orthorhombic scandium tungstate was studied in r2SCAN shifted to the HSE06 gap, where its onset of direct absorption at 1 per μm equals 5.89 eV, its theoretical onset above band gap equals 0.12 eV, its onset of direct absorption at 10 per μm equals 6.10 eV, its direct absorption at 589 nm equals 0.00 per μm and its efficiency of an ideal solar cell 0.5 μm thick by direct absorption equals 0.0 %.
Within r2SCAN shifted to the HSE06 gap, CdIn2NaO12P3 (C2/c, #15) is found to have an onset of direct absorption at 1 per μm of 6.12 eV, a theoretical onset above band gap of 1.00 eV, an onset of direct absorption at 10 per μm of 6.98 eV, a direct absorption at 589 nm of 0.00 per μm and an efficiency of an ideal solar cell 0.5 μm thick by direct absorption of 0.0 %.
Within r2SCAN shifted to the HSE06 gap, BaIn2O4 (Pnma, #62) is found to have an onset of direct absorption at 1 per μm of 3.63 eV, a theoretical onset above band gap of 0.27 eV, an onset of direct absorption at 10 per μm of 4.46 eV, a direct absorption at 589 nm of 0.00 per μm and an efficiency of an ideal solar cell 0.5 μm thick by direct absorption of 0.8 %.
MgBeS2 (I-42d) was studied in r2SCAN shifted to the HSE06 gap, where its onset of direct absorption at 1 per μm equals 5.33 eV, its theoretical onset above band gap equals 1.15 eV, its onset of direct absorption at 10 per μm equals 5.67 eV, its direct absorption at 589 nm equals 0.00 per μm and its efficiency of an ideal solar cell 0.5 μm thick by direct absorption equals 0.0 %.
Within r2SCAN+rVV10 shifted to the HSE06 gap, CsRbLiI3 (Cmcm) is found to have an onset of direct absorption at 1 per μm of 5.05 eV, a theoretical onset above band gap of 0.28 eV, an onset of direct absorption at 10 per μm of 5.77 eV, a direct absorption at 589 nm of 0.00 per μm and an efficiency of an ideal solar cell 0.5 μm thick by direct absorption of 0.0 %.
Cl6NaThTl (P-31c, #163) was studied in r2SCAN+rVV10 shifted to the HSE06 gap, where its onset of direct absorption at 1 per μm equals 5.62 eV, its theoretical onset above band gap equals 0.39 eV, its onset of direct absorption at 10 per μm equals 5.91 eV, its direct absorption at 589 nm equals 0.00 per μm and its efficiency of an ideal solar cell 0.5 μm thick by direct absorption equals 0.0 %.
AcAtS (R-3m, #166) was studied in r2SCAN+rVV10 shifted to the HSE06 gap, where its onset of direct absorption at 1 per μm equals 4.14 eV, its theoretical onset above band gap equals 0.53 eV, its onset of direct absorption at 10 per μm equals 4.29 eV, its direct absorption at 589 nm equals 0.00 per μm and its efficiency of an ideal solar cell 0.5 μm thick by direct absorption equals 0.0 %.
F2O6P2Zr (P-3m1, #164) was studied in r2SCAN+rVV10 shifted to the HSE06 gap, where its onset of direct absorption at 1 per μm equals 6.59 eV, its theoretical onset above band gap equals 0.59 eV, its onset of direct absorption at 10 per μm equals 6.88 eV, its direct absorption at 589 nm equals 0.00 per μm and its efficiency of an ideal solar cell 0.5 μm thick by direct absorption equals 0.0 %.